Computed values

At the r2SCAN+rVV10 level, Sn$_3$S$_2$Te$_4$ in P3m1, trigonal (at the lattice parameters of Zr$_3$S$_2$Te$_4$) shows a lowest q = 0 optical phonon frequency ν$_{opt}$ (minus sign if imaginary) of 17.44 cm⁻¹.
In the lab, unstrained BaSiO3 (amorphous) shows a refractive index of 1.646 (at 589 nm). At the PBEsol level, BaSiO$_3$ in R-3m, rhombohedral ((11-20) biaxial strain, ε = -1.2%) shows a lowest q = 0 optical phonon frequency ν$_{opt}$ (minus sign if imaginary) of 112.9 cm⁻¹, a mean electronic dielectric constant ε$_∞$ of 3.986 and a static refractive index n(0) averaged over directions of 1.996.
According to PBEsol, ordered Mg$_{0.6}$Hg$_{0.4}$Te in R3m, rhombohedral (at 2 GPa) has a lowest q = 0 optical phonon frequency ν$_{opt}$ (minus sign if imaginary) of 14.02 cm⁻¹.
According to HSE06, LaYPtGe in Amm2 has a lowest q = 0 optical phonon frequency ν$_{opt}$ (minus sign if imaginary) of 60.10 cm⁻¹.
At the PBEsol level, ordered Fr$_3$SeI$_{0.5}$Br$_{0.5}$ in P-6m2, hexagonal ((0001) biaxial strain, ε = +1%) shows a lowest q = 0 optical phonon frequency ν$_{opt}$ (minus sign if imaginary) of -33.79 cm⁻¹, a mean electronic dielectric constant ε$_∞$ of 3.574 and a static refractive index n(0) averaged over directions of 1.891.
At the r2SCAN+rVV10 level, ordered SnS$_{0.5}$Te$_{0.5}$ in R-3m, rhombohedral (at 2 GPa) shows a lowest q = 0 optical phonon frequency ν$_{opt}$ (minus sign if imaginary) of -34.84 cm⁻¹.
According to PBEsol, Ag2YLiP2 in P-3m1 has a lowest q = 0 optical phonon frequency ν$_{opt}$ (minus sign if imaginary) of 69.21 cm⁻¹.
At the r2SCAN level, KCuI$_2$ in I-42d, tetragonal shows a lowest q = 0 optical phonon frequency ν$_{opt}$ (minus sign if imaginary) of 24.56 cm⁻¹.
At the r2SCAN level, Cu$_2$ZnIn$_2$Se$_4$S in Cm, monoclinic shows a lowest q = 0 optical phonon frequency ν$_{opt}$ (minus sign if imaginary) of 42.15 cm⁻¹.
According to r2SCAN, Ag$_5$In in C2/m, monoclinic has a lowest q = 0 optical phonon frequency ν$_{opt}$ (minus sign if imaginary) of 58.58 cm⁻¹.
At the PBEsol level, HfSH$_2$ in Pmn2$_1$, orthorhombic shows a lowest q = 0 optical phonon frequency ν$_{opt}$ (minus sign if imaginary) of 113.0 cm⁻¹.
According to LDA, KGeP in P3m1 has a lowest q = 0 optical phonon frequency ν$_{opt}$ (minus sign if imaginary) of 107.8 cm⁻¹.